Simulation summary

## NbN (space group P-62m)
DFT-PBEsol results
cell volume (6 atoms): 67.44 Å³